Calculations on ScIBr (P63mc) with r2SCAN+rVV10 yield an E_form of -1.52 eV per atom.

Calculations on ordered Hf₀.₅Ti₀.₅Se₂ (No. 141) with PBE yield an E_form of -0.93 eV per atom.

With r2SCAN, we obtain for Al₂Ta₃Ti₃ (No. 155) an E_form of -0.19 eV per atom.

With r2SCAN, we obtain for NiPbZr (No. 216) an E_form of -0.50 eV per atom.

Calculations on stannite-type CuInSe₄Zn₂ with r2SCAN+rVV10 yield an E_form of -0.68 eV per atom.

With PET-OMAD-S (machine-learned potential), we obtain for AuIn₂ (No. 225) an E_form of -0.24 eV per atom. Experiment gives it a formation enthalpy of -18 kcal/mol, or -0.26 eV/atom (298.15 K).

Calculations on SiAsBr (P21/m) with rev-vdW-DF2 yield an E_form of -0.29 eV per atom.

Calculations on Al₂F₁₅Lu₃ (No. 167) with r2SCAN yield an E_form of -4.14 eV per atom.

With r2SCAN+rVV10, we obtain for HNbTe₂ (No. 160) an E_form of -0.56 eV per atom.

With r2SCAN, we obtain for LiMgIn2 (P4/mmm) an E_form of -0.24 eV per atom.

Calculations on Co₂GePt (No. 225) with SevenNet-l3i5 (machine-learned potential) yield an E_form of -0.09 eV per atom.

With PBE, we obtain for C₄Nb₅S (No. 160) an E_form of -0.64 eV per atom.

With r2SCAN, we obtain for Al₃FeO₆ (No. 7) an E_form of -2.87 eV per atom.

Calculations on CrLaO₆Re (No. 216) with r2SCAN yield an E_form of -2.47 eV per atom.

With r2SCAN, we obtain for PaAs (Fm-3m) an E_form of -1.21 eV per atom.

With r2SCAN, we obtain for Ga₂GeMgPt₂ (No. 115) an E_form of -0.63 eV per atom.

Calculations on Cs₂H₆Ni (No. 164) with r2SCAN+rVV10 yield an E_form of -0.24 eV per atom.

With r2SCAN, we obtain for CoGaPu (No. 12) an E_form of -0.35 eV per atom.

With PBE0, we obtain for K₃Nb₃O₁₂RbSb (No. 166) an E_form of -2.33 eV per atom.

Calculations on B₆Rh₉Sr₂ (No. 191) with r2SCAN yield an E_form of -0.57 eV per atom.

With PBEsol, we obtain for NZr₃ (No. 194) an E_form of -0.96 eV per atom.

With r2SCAN+rVV10, we obtain for LiSc2I6 (P-31m) an E_form of -1.37 eV per atom.

Calculations on K₂PtS (No. 164) with r2SCAN yield an E_form of -0.76 eV per atom.

Calculations on Ge₂I₂Te (No. 166) with r2SCAN+rVV10 yield an E_form of -0.18 eV per atom.